With MACE-MPA-0 (machine-learned potential), we obtain for hcp Cu [P63/mmc] a cell volume V (2 atoms) of 24.09 Å³.